formula; space group; case; method; result
YIrGa₂; Cmcm, no. 63; -; DFT (r2SCAN); "nearest-neighbour Ir–Ga distance 2.59 Å; nearest-neighbour Y–Ir distance 2.90 Å"
TiCrGe; P6̄2m, no. 189; -; DFT (r2SCAN); E_f -0.44 eV per atom
Li₄SeO₅; C2/c, no. 15; p-type carriers; HSE06+SOC; "thermoelectric power at 900 K and a carrier density of 1e+18 cm⁻³ 825 μV/K; thermoelectric power at 900 K and a carrier density of 1e+19 cm⁻³ 626 μV/K; thermoelectric power at 900 K and a carrier density of 1e+20 cm⁻³ 428 μV/K; thermoelectric power at 900 K and a carrier density of 1e+21 cm⁻³ 233 μV/K"
K₃AuSn₄(110) slab; Pmmn, no. 59; terminated by half a layer of K over K and Sn; DFT (r2SCAN); surface energy per unit area 0.21 J m⁻²
Rb₂SiH₆; Fm3̄m, no. 225; same cell size and shape as Cs₂SiH₆; DFT-PBEsol; lowest zone-center optical phonon frequency (negative if imaginary) 67.06 cm^-1
3R-MoSeS; R3m; Se vacancy; DD-RSH-CAM; "charge-state transition level (0/−1) referenced to the VBM 0.65 eV; charge-state transition level (0/−1) under the CBM 0.69 eV; charge-state transition level (−1/−2) referenced to the VBM 1.08 eV; charge-state transition level (−1/−2) under the CBM 0.27 eV"
ordered Sn₀.₅Ge₀.₅Te; Pnma, no. 62; -; r2SCAN+rVV10; E_f -0.07 eV per atom
LaY₃O₆; C2, no. 5; La_Y + Y_La antisite pair, charge: 0; DFT (r2SCAN); formation energy of a pair of neighbouring anti-site defects -0.10 eV
Tl₂UBr₄F₂; C2/m, no. 12; -; r2SCAN+U; "nearest-neighbour U–F distance 2.06 Å; nearest-neighbour U–Br distance 2.86 Å; nearest-neighbour Tl–F distance 3.29 Å"
zero-dimensional perovskite tetracesium lead hexabromide; -; -; r2SCAN+rVV10; "nearest-neighbour Pb–Br distance 3.03 Å; nearest-neighbour Cs–Br distance 3.55 Å"
YAu₆Si₂; P4/mmm, no. 123; -; DFT (r2SCAN); net spin moment 0.00 Bohr magnetons per atom
Co₃Pd₂; P4/mmm, no. 123; -; PBEsol+DMFT; "largest paramagnetic-state d-shell local moment at long times 1.829 μB; highest instantaneous on-site magnetic moment of the d electrons 1.951 μB"
BaSn₂S₃; P2₁/m, no. 11; p-type carriers; HSE06+SOC; "thermoelectric power at room temperature and a carrier density of 1e+18 cm⁻³ 458 μV/K; thermoelectric power at room temperature and a carrier density of 1e+19 cm⁻³ 265 μV/K; thermoelectric power at room temperature and a carrier density of 1e+20 cm⁻³ 101 μV/K"
Li₂Eu₅O₈; C2/m, no. 12; -; DFT (r2SCAN); "electric field gradient Vzz at Li -0.08 ×10²¹ V/m²; Li quadrupolar asymmetry parameter ηQ 0.03; Li quadrupolar coupling constant CQ (absolute value) 0.082 MHz; highest Li NQR frequency 0.041 MHz"
NaCu₃F₇; C2/c, no. 15; -; DFT (r2SCAN); "11 component of the elastic stiffness tensor in Voigt notation 146 GPa; 12 component of the elastic stiffness tensor in Voigt notation 55.6 GPa; 13 component of the elastic stiffness tensor in Voigt notation 67.2 GPa; 22 component of the elastic stiffness tensor in Voigt notation 95.4 GPa; 23 component of the elastic stiffness tensor in Voigt notation 36.8 GPa; 33 component of the elastic stiffness tensor in Voigt notation 118 GPa"
Na₃LiP₂O₇; C222₁, no. 20; -; DFT (r2SCAN); "NLO coefficient d_powder 0.09 pm/V; maximum second-order NLO coefficient d for co-polarized fundamental and SH waves 0.12 pm/V; Miller's delta 0.038 pm/V"
SmIr4B4; P42/n; -; DFT (r2SCAN); "interband imaginary permittivity ε″ at 0.5 eV 46; interband imaginary permittivity ε″ at 0.75 eV 32; interband imaginary permittivity ε″ at 1 eV 18; interband imaginary permittivity ε″ at 1.25 eV 19; interband imaginary permittivity ε″ at 1.5 eV 18; interband imaginary permittivity ε″ at 2 eV 19"
cubic cobalt diselenide; -; -; vdW-DF3-opt2; spin contribution to the Co magnetic moment 0.07 μB
Cu₂CoFe₃(PO₄)₆; P1, no. 1; -; r2SCAN+U; "electric field gradient Vzz at Co 17.8 ×10²¹ V/m²; Co quadrupolar asymmetry parameter ηQ 0.34; Co quadrupolar coupling constant CQ (absolute value) 181 MHz; highest Co NQR frequency 38.4 MHz"
Ta₉Sn₂Pb; C2/m, no. 12; (100)-plane biaxial strain: -3.6%; DFT (r2SCAN); lowest zone-center optical phonon frequency (negative if imaginary) 59.98 cm^-1
hcp scandium; P6₃/mmc, no. 194; -; rev-vdW-DF2; net spin moment 0.00 Bohr magnetons per atom
La₂EuB₁₀O₁₉; C2, no. 5; -; DFT (r2SCAN); "electron effective mass for density of states calculations 34 mₑ; effective density of states in the conduction band at room temperature 5e+21 cm⁻³; energy offset of the next same-spin conduction band 0.01 eV; opposite-spin CB edge relative to the overall CB minimum 0.03 eV; hole DOS mass mdh 37 mₑ; effective DOS Nv (T = 300 K) 5.5e+21 cm⁻³"
VNbO₄(100) slab; Cmm2, no. 35; 6.6 Å thick; r2SCAN+SOC; vacuum work function 4.87 eV
C₆H₆BIO₂; P1̄, no. 2; -; r2SCAN+rVV10; "electron effective mass for density of states calculations 3.3 mₑ; effective density of states in the conduction band at room temperature 1.5e+20 cm⁻³; gap to the next-higher conduction band 0.16 eV; hole effective mass mp* 5.5 mₑ; hole DOS mass mdh 5.1 mₑ; effective DOS Nv (T = 300 K) 2.9e+20 cm⁻³"